First-principles data

Task: estimate the DFT-HSE06 result for the (010) surface of Ba2Y2O5 (C2/m) (8.5 Å film).
Answer: surface ionization energy 4.29 eV

Task: estimate the r2SCAN+U result for IrCo<sub>2</sub>O<sub>6</sub> (001) (P4<sub>2</sub>/mnm, No. 136) (top layer CoO<sub>2</sub>, then IrO<sub>2</sub>, from the bulk band edges).
Answer: surface ionization energy 5.68 eV

Q: What does r2SCAN+rVV10 give for the (110) surface of Zr3Pd3Sb4 (I-43d)?
A: The surface ionization energy is 4.68 eV.

Q: What does r2SCAN+rVV10 give for the (001) surface of Ba3AlAs3 (Cmce) (ending in Ba over 2 Ba, from the bulk band edges)?
A: The surface ionization energy is 3.00 eV.